First-principles data

When rhombohedral ZrTiF6 [R-3] is calculated with r2SCAN+rVV10, the magnetic moment per formula unit is 2.0 μB.
We ran r2SCAN+rVV10 on tetragonal Sr2MgO2Cl2 [I4/mmm] and found that its total magnetic moment is 0.00 μB per formula unit.
We ran optB86b-vdW on rhombohedral strontium nitride chloride (Sr2NCl) [R-3m] and found that its total magnetic moment is 0.00 μB per formula unit.
When monoclinic Mn2NiCu2Al [C2/m] is calculated with r2SCAN, the net moment per formula unit is 0.00 μB.
We ran rev-vdW-DF2 on HfSn15H64 [P1] and found that its total spin moment is 0.00 μB/formula unit.
We ran r2SCAN+rVV10 on triclinic InTiSBr5 [P-1] and found that its total spin moment per formula unit is 0.00 μB.
When δ-TaN [Fm-3m] is calculated with r2SCAN, the net moment is 0.00 μB per formula unit.
When tetragonal SrGa2Ge2 [I4/mmm] is calculated with r2SCAN+rVV10, the magnetic moment is 0.00 μB/formula unit.
When tetragonal HfCu6Si2 [P4/mmm] is calculated with r2SCAN, the total magnetic moment is 0.00 μB per formula unit.
We ran r2SCAN+D4 on monoclinic tetraphosphorus nonaoxide (P4O9) [Cc] and found that its magnetic moment is 0.00 μB per formula unit.
When tetragonal TiWO5 [I4/m] is calculated with r2SCAN+rVV10, the magnetic moment per formula unit is 0.00 μB.
When orthorhombic Y2PtS [Cmcm] is calculated with r2SCAN, the net magnetic moment is 0.00 μB/formula unit.
We ran r2SCAN on hexagonal ScCo3B2 [P6/mmm] and found that its net moment per formula unit is 0.00 μB.
We ran PBE+U on monoclinic Rb6V2O7 [P21/c] and found that its magnetic moment per formula unit is 0.00 μB.
When FeRhIn6 [Pmn21] is calculated with PBEsol, the magnetic moment per formula unit is 1.0 μB.
We ran r2SCAN on LaAuZnP2 [P3m1] and found that its net magnetic moment per formula unit is 0.00 μB.